Simulation summary

When Cs2Al2S3Br2 in R32 is calculated with PBE, the density is 2.67 g/cm3, the energy above the convex hull of competing phases is 31 meV atom⁻¹ and the E_coh is 3.61 eV/atom.
We ran PBE on ScVNi2Si2 in Pmn21 and found that its density is 5.53 g/cm3, its energy above the convex hull of competing phases is 37 meV atom⁻¹, its E_coh is 5.40 eV/atom and its D(EF) is 0.35 per eV per atom.
When monoclinic K3ScCl6 in P21/c, monoclinic is calculated with r2SCAN+rVV10, the density is 2.19 g/cm3, the energy above the convex hull of competing phases is 14 meV atom⁻¹ and the E_coh is 3.91 eV/atom.
When rocksalt ScAs is calculated with PBEsol, the density is 5.027 g/cm3, the mean nearest-neighbor separation is 2.705 Å, the lattice parameter a is 5.411 Å and the mean bond length between the Sc site and its 6 nearest neighbours is 2.705 Å. Experiment gives it a = 5.49 Å (rock-salt).
We ran r2SCAN+rVV10 on tetragonal PbGaI5 in P4/n, tetragonal and found that its density is 5.15 g/cm3 and its E_coh is 2.51 eV/atom.
We ran r2SCAN on NbIO6 in R-3 and found that its density is 5.28 g/cm3, its energy above the convex hull of competing phases is 39 meV atom⁻¹ and its E_coh is 4.42 eV/atom.
When PrCo2Ni3 in Pmma is calculated with r2SCAN, the density is 8.48 g/cm3, the energy above the convex hull of competing phases is 80 meV atom⁻¹ and the D(EF) is 0.63 per eV per atom.
We ran r2SCAN on LaNi2Ge2 in I4/mmm and found that its density is 7.70 g/cm3, its energy above the convex hull of competing phases is -26 meV atom⁻¹, its E_coh is 4.90 eV/atom and its D(EF) is 0.79 per eV per atom.